First-principles data

* C4H9N5 (C2/c), -1.5% biaxial strain in the (001) plane: HSE06+D3 first-shell H bond distance (max.) 1.092 angstrom, lattice strain perpendicular to the (001) planes 1.614 %